Calculated properties

Formula; Space group; Theory; Saturation magnetization [T]; E(lowest non-FM order) − E(FM) [meV per magnetic atom]
VO; Cmc21, no. 36; r2SCAN+U+rVV10; 0.00; -424